Computed values

- SnBa3O5 [P-43m]: r²SCAN cell volume (Z = 1) 185.8 Å³, volume per atom 20.64 Å³
- Ni5Mn5Li3Ge5 [I-4m2]: r²SCAN unit cell volume (36 atoms) 468.4 Å³
- rock-salt magnesium sulfide: optB88-vdW unit cell volume 144.0 Å³, number of formula units Z 4
- LuLaCs2S4 [C2/m]: PBE unit-cell volume (16 atoms) 489.1 Å³, volume per atom 30.57 Å³
- lanthanum stannate (La2Sn2O7) [Fd-3m]: HSE06 cell volume V (88 atoms) 1226 Å³
- GdAl22O34 [P-1]: r²SCAN volume of the conventional unit cell 609.3 Å³, number of atoms in the cell 57
- AgRbBr3 [I4/mmm]: r2SCAN+rVV10 conventional cell volume (20 atoms) 609.0 Å³
- AlZn7 [Fm-3m]: r²SCAN unit cell volume (Z = 4) 467.0 Å³
- Ca3AsN [Pnma]: r²SCAN cell volume (Z = 4) 425.8 Å³
- Ta2ZrB6 [R-3m]: PBE volume of the unit cell (hexagonal axes, 27 atoms) 257.0 Å³
- NaCl-type chromium monotelluride: PBE unit cell volume 188.5 Å³, number of formula units Z 4
- Ga3AlO6 [R3]: PBEsol conventional cell volume (hexagonal axes) 282.9 Å³, number of atoms in the cell 30
- CuSn3O4 [Amm2]: LDA unit cell volume 261.8 Å³, number of atoms in the cell 16
- LiMg3 [Fm-3m]: LDA conventional cell volume (Z = 4) 326.9 Å³
- Cu3Au [Pmm2]: PET-MAD-S 1.6 (machine-learned potential) unit-cell volume 52.81 Å³, number of atoms in the cell 4, volume per atom 13.20 Å³
- Zr12CsGe12Sb8Te4 [Fmmm]: r2SCAN+rVV10 volume of the conventional unit cell (148 atoms) 3676 Å³, volume per atom 24.84 Å³
- tetrathallium mercury hexaiodide (Tl4HgI6) [P4/mnc]: r2SCAN+rVV10 conventional cell volume (Z = 2) 807.6 Å³
- cubic perovskite YAlO3 [Pm-3m]: LDA conventional cell volume (Z = 1) 47.94 Å³, volume per atom 9.588 Å³
- GeBi4Te7 [P-3m1]: rVV10 cell volume V (12 atoms) 417.3 Å³
- RuGaFeO6 [P-31c]: r2SCAN+U unit-cell volume (18 atoms) 184.1 Å³
- IrNi2 [P-6m2]: optB88-vdW volume of the conventional unit cell 74.67 Å³, number of formula units Z 2
- Co4GeSi3 [R3]: PET-OMat-S (machine-learned potential) unit cell volume (hexagonal axes) 270.1 Å³, number of atoms in the cell 24
- GaSn3N [Cmcm]: HSE12s volume of the conventional unit cell (20 atoms) 418.3 Å³, volume per atom 20.91 Å³
- lithium hexafluoroferrate (Li3FeF6) [R-3]: HSE06 cell volume V (hexagonal axes) 304.8 Å³, number of formula units Z 3